{"formula": "Al2SiSe", "sg": "No. 122", "xc": "revTPSS", "remark": "doubtful: it includes the strain energy of another functional's geometry", "heat of formation [eV/atom]": -0.3}
{"formula": "Ag5Cu", "sg": "P-3m1", "xc": "SevenNet-0 (machine-learned potential)", "heat of formation [eV/atom]": 0.1}